First-principles data

When Fr2CrAs2 [Ibam] is calculated with r²SCAN+rVV10, the average Bader volume per Fr atom is 44.5 Å³, the average Bader volume per Cr atom is 13.9 Å³ and the average Bader volume per As atom is 40.3 Å³.
We ran r²SCAN on cubic Nb<sub>2</sub>FeCo [Fm-3m, no. 225] and found that its largest atom-resolved magnetic moment is 1.89 Bohr magnetons, its μ<sub>0M</sub> is 0.60 T, its modulus of the electron spin polarization P(E<sub>F</sub>) is 67 % and its E(lowest non-FM order) − E(FM) is 20 meV per magnetic atom.
We ran r²SCAN on BaRh2Al5 [Immm] and found that its CIELAB lightness L* is 78, its a* is 2, its colour coordinate b* is 12 and its chroma in the CIE L*a*b* colour space is 12.
We ran r²SCAN on Na9GdSi4S12 [C2] and found that its total magnetic moment per atom is 0.3 Bohr magnetons per atom.
When hexagonal Ba<sub>2</sub>Mg<sub>12</sub>Zn<sub>7</sub> [P-6, no. 174] is calculated with r²SCAN, the average Bader volume per Ba atom is 29.3 Å³, the average Bader volume per Mg atom is 9.7 Å³ and the average Bader volume per Zn atom is 43.5 Å³.
When triclinic Bi<sub>14</sub>WO<sub>24</sub> [P1, no. 1] is calculated with r²SCAN shifted to the HSE06 gap, the long-wavelength refractive index is 2.26, the optical permittivity ε<sub>opt</sub> is 5.11, the RI at 589 nm is 2.35, the long-wavelength birefringence is 0.013, the birefringence at 589 nm is 0.015 and the Abbe number V<sub>d</sub> is 19.
We ran CHGNet 0.3.0 (machine-learned potential) on anti-ThCr2Si2-type Gd<sub>2</sub>BiO<sub>2</sub> and found that its minimum optical phonon frequency ω<sub>min</sub> at the Γ point (imaginary modes negative) is 37.39 cm-1.
We ran r²SCAN+rVV10 shifted to the HSE06 gap on monoclinic CsAgCaBr<sub>4</sub> [P2<sub>1</sub>/m, no. 11] and found that its threshold energy for direct absorption of 1 per micrometer is 4.62 eV, its calculated absorption onset energy minus bandgap is 0.21 eV, its threshold energy for direct absorption of 10 per micrometer is 5.32 eV, its α<sub>dir</sub>(589 nm) is 0.00 per μm and its ideal PCE at 0.5 μm absorber thickness (direct transitions only) is 0.0 %.
We ran r²SCAN+U on SrCrSn(PO4)3 [R-3] and found that its first-neighbor distance r(P–O) is 1.52 Å, its first-neighbor distance r(Cr–O) is 1.97 Å, its first-neighbor distance r(Sn–O) is 2.00 Å and its first-neighbor distance r(Sr–O) is 2.54 Å.
We ran r²SCAN on As₂BiCsZn₄ [P4/mmm] (-2% uniaxial strain parallel to [001]) and found that its average transverse strain is 0.395 %.
We ran r²SCAN on rhombohedral MgGa<sub>2</sub>TiO<sub>6</sub> [R3, no. 146] and found that its highest polar longitudinal optical phonon frequency is 763 cm-1.
We ran r²SCAN on BaPd2SbAs [I4/mmm] and found that its E<sub>form</sub> is -0.9 eV atom⁻¹.
We ran r²SCAN on CrRh5Pt6 [Immm] and found that its chromium electric field gradient (V<sub>zz</sub>) is -0.25 ×10²¹ V/m², its magnitude of the Cr quadrupole coupling constant is 0.923 MHz and its highest nuclear quadrupole resonance frequency of chromium is 0.463 MHz.
When tetragonal WNi<sub>3</sub>Zn<sub>2</sub> [P4/mmm, no. 123] is calculated with optB88-vdW, the DOS within ~0.4 eV of E<sub>F</sub> is 0.552 states/eV per atom.
We ran r²SCAN on monoclinic Ti<sub>4</sub>V<sub>3</sub> [P2<sub>1</sub>/m, no. 11] and found that its E<sub>form</sub> is 0.0 eV atom⁻¹.
We ran HSE06 with spin–orbit coupling on electrons in ZnC4N2H4I2 [P21/m] and found that its max. power factor/τ (T = 300 K) is 8.8 ×10¹⁰ W/(m K² s), its max. power factor/τ (T = 600 K) is 12 ×10¹⁰ W/(m K² s) and its max. power factor/τ (T = 900 K) is 12 ×10¹⁰ W/(m K² s).